Simulation summary

crystal  symmetry  functional  remark  magnetic moment [μB/formula unit]
Fe6CoNi  Amm2  PW91  another spin order may be lower  17.59
BiFeO3  P4mm  PBEsol+U  -  0.00
Ni2Mo3O8  P63mc  rVV10  -  4.00
Fe4Co3  R-3m  DFT-r2SCAN  -  16.82
Mn2IrCo2AuAl2  P-4m2  DFT-r2SCAN  another spin order may be lower  10.02
Ba2CaIn2O6  I4/mmm  DFT-HSE06  -  0.00
eskolaite (chromia)  -  DFT-r2SCAN  -  0.00
UPtAu4  F-43m  DFT-r2SCAN  other calculations of this phase find no net moment  2.64